Simulation summary

HgZn3Se4 (Pmn21), temperature: 600, bands: hse06, carriers: holes, doping: 19 / r²SCAN's bands fitted to HSE06's (without spin-orbit coupling) / band gap of the bands used, in HSE06: 1.71 eV
Tl3Mg2F7 (I4/mmm) / r²SCAN shifted to the HSE06 gap / refractive index at long wavelengths: 1.82 / electronic permittivity: 3.32 / refractive index at 589 nm: 1.86 / birefringence at long wavelengths: 0.019 / birefringence at 589 nm: 0.023 / Abbe number: 27
Eu3GaP3 (Cmce) / r²SCAN+rVV10 / bulk modulus: 58 GPa
Li₂B₄O₇ (#110) / DFT-PBEsol / bulk modulus: 37 GPa
Bi₂YbO₄I (#123) / DFT-r2SCAN / field gradient Vzz (Bi): -22.2 ×10²¹ V/m² / field gradient's asymmetry (Bi): 0.00 / quadrupole coupling size (Bi): 227 MHz / highest NQR line (Bi): 37.8 MHz / field gradient Vzz (O): 5.87 ×10²¹ V/m² / field gradient's asymmetry (O): 0.78
CsGaPH (P3m1) / PET-MAD-S 1.6 (machine-learned potential) / shear modulus (Hill average): 22.55 GPa / Young's modulus (Hill average): 56.74 GPa / elastic constant C11: 83.79 GPa / elastic constant C12: 19.16 GPa / elastic constant C13: 28.09 GPa / elastic constant C33: 44.80 GPa
MgGa2Te4 (I-42m) / r²SCAN with spin–orbit coupling / valence spin splitting: 0.00 meV / valence spin splitting coefficient α: 0.25 eV Å / conduction spin splitting: 0.00 meV / conduction spin splitting coefficient α: 0.25 eV Å
bixbyite Y₂O₃, yttrium vacancy hopping, -3 charge state / CCSD(T) embedded in RPA+ (remark: not checked against measurements) / migration barrier (one hop, over the shortest distance, 3.52 Å): 3.16 eV
MgBa₂S₃ (#164) / PET-MAD-S 1.6 (machine-learned potential) / volume: 27.3 Å³/atom
amorphous SrTiO3, interstitial Cl, mean over sites / DFT-r2SCAN (remark: the same calculation in HSE06 failed its lab check; a learned potential made the glass) / transition level above valence band (+1/0): 0.94 eV / transition level above valence band (0/-1): 0.52 eV / transition level above valence band (+1/-1): 0.73 eV
Ga₄PdIr₃ (#123) / DFT-r2SCAN / field gradient Vzz (Ga): -2.06 ×10²¹ V/m² / field gradient's asymmetry (Ga): 0.60 / quadrupole coupling size (Ga): 8.52 MHz / highest NQR line (Ga): 4.50 MHz
amorphous aluminum silicon lanthanum oxide (Si/(Al+Si+La) = 0.17, La/(Al+Si+La) = 0.16) / r²SCAN+rVV10 (remark: a learned potential made the glass) / Cahill-Pohl minimum thermal conductivity at 300 K: 1.2 W/(m K) / Cahill-Pohl minimum thermal conductivity at high temperature: 1.4 W/(m K) / longitudinal speed of sound: 6.26 km/s / transverse speed of sound: 3.43 km/s